{"compound": "La2Y3Mg", "space_group": "P-1, no. 2", "method": "DFT-r2SCAN", "average volume of lanthanum atoms by Bader partitioning [Å^3]": 37.8, "average volume of yttrium atoms by Bader partitioning [Å^3]": 30.0, "average volume of magnesium atoms by Bader partitioning [Å^3]": 32.4}
{"compound": "ordered Sn0.5Ge0.5S2", "space_group": "C2/m, no. 12", "method": "r2SCAN+rVV10", "hole DOS effective mass [m_e]": 3.3, "NV (300 K) [per cm³]": 1.5e+20, "energy spacing of the two uppermost valence bands [eV]": 0.05}
{"compound": "ScGa7N8", "space_group": "Cm", "method": "DFT-r2SCAN", "remark": "signs depend on the cell's orientation", "ionic Pockels coefficient r42 [pm/V]": -0.31, "ionic Pockels coefficient r23 [pm/V]": -0.31, "ionic Pockels coefficient r33 [pm/V]": 0.32, "ionic Pockels coefficient r53 [pm/V]": -0.22, "ionic Pockels coefficient r62 [pm/V]": -0.22, "ionic Pockels coefficient r31 [pm/V]": -0.35}
{"compound": "RbFe(SeO3)(SeO4)", "space_group": "R-3m, no. 166", "method": "DFT-HSE06", "max abs(m) in Fe atomic spheres [Bohr magnetons]": 4.03, "max abs(m) in O atomic spheres [Bohr magnetons]": 0.11}